Computed values

compound	space group	system	functional	electronic heat capacity coefficient γ [mJ/(mol K²)]
PtPd3	P-6m2	-	PBEsol+DMFT	25.220
Gd2Ir3Rh3C2	R-3m, #166	1 + 1 superlattice	PBEsol+DMFT	3.11